First-principles data

Task: estimate the DFT (r2SCAN) result for Cs2HfZrTe6 [Fm-3m].
Answer: mean atomic volume 37.1 Å^3/atom